DFT-r2SCAN predicts that Ce2 Ge4 Ir1 Pd1 (Amm2) has a per-atom electron population of the occupied Ce(5d) states of 2.2, a centre of gravity of the occupied Ce 5d states with respect to the Fermi energy of -2.51 eV, a per-atom electron population of the occupied Ce(4f) states of 1.1, a centre of gravity of the occupied Ce 4f states with respect to the Fermi energy of -0.39 eV, a per-atom electron population of the occupied Ir(5d) states of 8.0 and a centre of gravity of the occupied Ir 5d states with respect to the Fermi energy of -3.07 eV.
HSE06 + spin-orbit coupling predicts that electrons as charge carriers in Ag1 Cs1 N2 O6 (C2/m) has a Seebeck coefficient (1e+18 cm⁻³ doping, 600 K) of -758 μV/K, a Seebeck coefficient (1e+19 cm⁻³ doping, 600 K) of -560 μV/K, a Seebeck coefficient (1e+20 cm⁻³ doping, 600 K) of -362 μV/K and a Seebeck coefficient (1e+21 cm⁻³ doping, 600 K) of -165 μV/K.
DFT-r2SCAN gives Au1 Pt1 Sr4 (P4/mmm) a DOS within ~0.2 eV of E_F of 0.616 states/eV per atom.
r2SCAN + spin-orbit coupling gives electrons as charge carriers in Hf1 Mo2 O8 (P3̄m1) a Seebeck coefficient (1e+18 cm⁻³ doping, 600 K) of -662 μV/K, a Seebeck coefficient (1e+19 cm⁻³ doping, 600 K) of -464 μV/K, a Seebeck coefficient (1e+20 cm⁻³ doping, 600 K) of -273 μV/K and a Seebeck coefficient (1e+21 cm⁻³ doping, 600 K) of -115 μV/K.